DFT results

MACE-MPA-0 (machine-learned potential) gives TiNbZn (Imm2) (remark: doubtful: it relaxed to a cell whose proportions differ from the given one's by over 8%) an average volume per atom of 16.7 Å3/atom.
r2SCAN predicts that ThRu (Cmcm) has an average volume per atom of 22.3 Å3/atom.
r2SCAN+U predicts that CuMgF4 (I4/mcm) has an average volume per atom of 10.4 Å3/atom.
r2SCAN+rVV10 predicts that UCs<sub>3</sub>S<sub>4</sub> (P2/c) has an average volume per atom of 34.6 Å3/atom.